DFT results

| crystal | space group | functional | theoretical Eg [eV] |
|---|---|---|---|
| In₂Sn₂O₇ | Fd3̄m | DFT-HSE06 | 1.98 |
| CrV3C2N2 | P-6m2 | DFT-HSE06 | 0.00 |